First-principles data

Calculations on AuPdSe4 (100) [P2/m, No. 10] (Se termination above Se and PdAu) with r2SCAN yield a surface energy of 0.30 J/m2.
With r2SCAN, we obtain for NiCoHf4 [I422, No. 97] a bulk modulus of 129 GPa.
With r2SCAN+rVV10, we obtain for SrAg5(0001) [P6/mmm] deposited on La4Ti3O12(0001) [R-3] a shortest distance across of 2.58 Å and an interface dipole of 1.76 eV.
Calculations on MnCuAgCl6 [C2/c, No. 15] with r2SCAN+U yield an electrons per atom (filled shells, Cl 3p) of 5.5 and a band centre from the Fermi level (filled shells, Cl 3p) of -2.86 eV.
With HSE06, we obtain for a Ga monovacancy neighboring an As atom occupying a N lattice site in wurtzite GaN [P6_3mc, No. 186] (remark: As_N–v_Ga(0) can rearrange into a lower defect; As_N–v_Ga can rearrange into a lower defect) a binding energy (positive if they attract) (Fermi level at the valence band's top) of 2.89 eV, a binding energy (positive if they attract) (Fermi level at mid-gap) of 3.83 eV and a binding energy (positive if they attract) (between neutral defects) of 4.01 eV.
Calculations on MnW5Ta6 [Immm, No. 71] with r2SCAN yield an electrons per atom (filled shells, Ta 5d) of 4.0, a band centre from the Fermi level (filled shells, Ta 5d) of -2.25 eV, an electrons per atom (filled shells, W 5d) of 5.1, a band centre from the Fermi level (filled shells, W 5d) of -2.12 eV, an electrons per atom (filled shells, Mn 3d) of 5.6 and a band centre from the Fermi level (filled shells, Mn 3d) of -2.38 eV.
Calculations on CSe2 [P4_2/mnm, No. 136] with HSE06+BSE yield a binding energy of the lowest direct exciton of 2.173 eV and an energy of the lowest bright exciton of 2.588 eV.
With r2SCAN, we obtain for a pair of Al_Sc and Sc_Al antisite defects in AlScN2 [Pmc2_1, No. 26] (charge: 0) an energy to exchange two nearby atoms of -0.07 eV.
Calculations on ZnAuCu6 [P-6m2, No. 187] with r2SCAN yield a permittivity at 633 nm (ε1) of -15 and a permittivity at 633 nm (ε2) of 12.
With r2SCAN, we obtain for Gd5Pt2In4 [Pbam] a states at Fermi level with spin-orbit coupling of 0.49 per eV per atom.
With B3LYP, we obtain for wulfenite (PbMoO4) [I41/a] a calculated least direct gap of 4.58 eV.
Calculations on ZnNi9Hf2 [P4/mmm, No. 123] with r2SCAN yield a mean Bader charge (Hf) of 1.59 e, a mean Bader charge (Ni) of -0.39 e and a mean Bader charge (Zn) of 0.31 e.
Calculations on Sr3LuRhO6 [R-3c] with r2SCAN+SOC yield a valence spin splitting of 0.00 meV, a valence spin splitting coefficient α of 0.00 eV Å, a conduction spin splitting of 0.00 meV and a conduction spin splitting coefficient α of 0.00 eV Å.
Calculations on amorphous (CaO)0.383(Al2O3)0.185(SiO2)0.368(MgO)0.065 with r2SCAN+rVV10 (remark: a learned potential made the glass) yield an electronic dielectric constant of 2.68 and a static dielectric constant of 8.82.
With r2SCAN, we obtain for WV8Ge [C2/m, No. 12] a largest atomic moment of 0.95 μB, a magnetisation of 0.00 T, a size of the spin polarisation at Fermi level of 0.00 % and a lead of parallel spins over the best other order of -5 meV per magnetic atom.
With r2SCAN+rVV10, we obtain for HgMg2Rb3Cl9 [P-3m1, No. 164] a calculated least direct gap with spin-orbit coupling of 2.76 eV.
Calculations on a neutral Si monovacancy in Hf5ScSi4 [P4/m, No. 83] (40-atom supercell, elemental reference states) with r2SCAN yield a formation energy of 3.49 eV.
Calculations on Ca4OsN4 [P-1] with r2SCAN yield a plasma frequency along a of 0.35 eV, a plasma frequency along b of 0.36 eV and a plasma frequency along c of 0.30 eV.
Calculations on CB electrons in YInP2O8 [I-4m2, No. 119] with HSE06+SOC yield a Seebeck coefficient at 900 K (doping 1e+18 per cm³) of -560 μV/K, a Seebeck coefficient at 900 K (doping 1e+19 per cm³) of -364 μV/K, a Seebeck coefficient at 900 K (doping 1e+20 per cm³) of -179 μV/K and a Seebeck coefficient at 900 K (doping 1e+21 per cm³) of -65 μV/K.
With HSE06, we obtain for PaY3Na3Se8 [R-3m, No. 166] a calculated least direct gap of 1.94 eV.
With HSE06, we obtain for Li2SiO3 [Cmc21] a calculated least direct gap of 7.50 eV and a calculated band gap with spin-orbit coupling of 7.17 eV.
Calculations on single-layer WSSe (S side down) supported on Ti(10-10) with r2SCAN+rVV10 with HSE06 band edges (remark: the sheet didn't stay whole; this method failed a lab check: a barrier's change between two contacts, against spectra) yield an electron barrier of 1.057 eV and a hole barrier of 0.873 eV.
Calculations on AgLa3 [Imm2, No. 44] with r2SCAN yield a mean Bader basin volume (La) of 31.9 Å³ and a mean Bader basin volume (Ag) of 32.5 Å³.
Calculations on o'-P2O5 [Pnma] with r2SCAN+rVV10 shifted to the HSE06 gap yield an onset of direct absorption at 1 per μm of 7.62 eV, a calculated onset above band gap of 0.18 eV, an onset of direct absorption at 10 per μm of 9.39 eV, a direct absorption at 589 nm of 0.00 per μm and an efficiency of an ideal solar cell 0.5 μm thick by direct absorption of 0.0 %.